{"compound": "SrMg5Ge3", "space_group": "Cmcm", "method": "DFT (r2SCAN)", "energy above hull [meV/atom]": 65, "cohesive energy [eV/atom]": 2.83, "states at Fermi level [per eV per atom]": 0.03, "unenhanced Sommerfeld coefficient [mJ/(mol K²)]": 0.63, "density [g/cm³]": 3.42}
{"compound": "Ni4Pt", "space_group": "I4/m", "method": "DFT (r2SCAN)", "energy above hull [meV/atom]": 5, "cohesive energy [eV/atom]": 4.92, "states at Fermi level [per eV per atom]": 1.11, "unenhanced Sommerfeld coefficient [mJ/(mol K²)]": 13.10, "density [g/cm³]": 12.3, "formation energy with spin-orbit coupling [eV/atom]": -0.065}
{"compound": "Y4As3Te", "space_group": "Pmmm", "method": "r2SCAN+rVV10", "energy above hull [meV/atom]": 31, "cohesive energy [eV/atom]": 5.42, "states at Fermi level [per eV per atom]": 0.23, "unenhanced Sommerfeld coefficient [mJ/(mol K²)]": 4.40, "density [g/cm³]": 5.76, "formation energy with spin-orbit coupling [eV/atom]": -1.790}
{"compound": "Sc4TiRu5", "space_group": "P4/mmm", "method": "DFT (r2SCAN)", "energy above hull [meV/atom]": 5, "cohesive energy [eV/atom]": 5.85, "states at Fermi level [per eV per atom]": 0.63, "unenhanced Sommerfeld coefficient [mJ/(mol K²)]": 14.8, "density [g/cm³]": 7.67}
{"compound": "ordered Ta0.25Nb0.75W", "space_group": "Pmmm", "method": "DFT (r2SCAN)", "energy above hull [meV/atom]": 27, "cohesive energy [eV/atom]": 7.44, "states at Fermi level [per eV per atom]": 0.69, "unenhanced Sommerfeld coefficient [mJ/(mol K²)]": 3.22, "density [g/cm³]": 14.76, "formation energy with spin-orbit coupling [eV/atom]": -0.038}
{"compound": "YMg4Au", "space_group": "P-62m", "method": "DFT (r2SCAN)", "energy above hull [meV/atom]": 17, "cohesive energy [eV/atom]": 2.76, "states at Fermi level [per eV per atom]": 0.60, "unenhanced Sommerfeld coefficient [mJ/(mol K²)]": 8.46, "density [g/cm³]": 4.74, "formation energy with spin-orbit coupling [eV/atom]": -0.372}
{"compound": "LaMgPt4Ga2", "space_group": "R-3m", "method": "DFT (r2SCAN)", "energy above hull [meV/atom]": 66, "cohesive energy [eV/atom]": 5.18, "states at Fermi level [per eV per atom]": 0.36, "unenhanced Sommerfeld coefficient [mJ/(mol K²)]": 6.88, "density [g/cm³]": 12.54, "formation energy with spin-orbit coupling [eV/atom]": -0.885}
{"compound": "SrCaLa2S4", "space_group": "P2/m", "method": "r2SCAN+rVV10", "energy above hull [meV/atom]": 63, "cohesive energy [eV/atom]": 5.53, "states at Fermi level [per eV per atom]": 0.41, "unenhanced Sommerfeld coefficient [mJ/(mol K²)]": 7.68, "density [g/cm³]": 4.42}